DFT results

HSE06 gives NaCaBiO4 [Pnma] a calculated direct band gap of 2.84 eV, a calculated fundamental gap including spin–orbit effects of 2.88 eV, a mass density of 5.90 g/cm3 and an energy relative to competing phases of -32 meV per atom. r2SCAN predicts that Cr$_2$Ni$_9$As [No. 2] has a ΔH$_f$ of 0.00 eV atom⁻¹. r2SCAN gives LaPdAgSn$_2$ [No. 119] a ΔH$_f$ of -0.64 eV atom⁻¹. HSE06 gives BaPtZn$_2$ [No. 166] a lowest zone-center optical phonon frequency (negative if imaginary) of 31.65 cm⁻¹. r2SCAN+rVV10 gives Fr4PtO4 [I4/m] a DOS at E$_F$ with SOC of 0.44 per eV per atom. r2SCAN and r2SCAN+rVV10 predicts that Sr$_5$As$_3$F [No. 140] has a wavenumber of the highest-lying longitudinal polar phonon of 327 cm⁻¹. r2SCAN+U gives monoclinic NaMnO$_2$ an average Bader charge of Na of 0.87 e, an average Bader charge of Mn of 1.77 e and an average Bader charge of O of -1.32 e. HSE06 predicts that Li$_2$NiCl$_4$ [No. 65] has a highest Ni on-site moment magnitude within atom-centered spheres of 1.69 μB.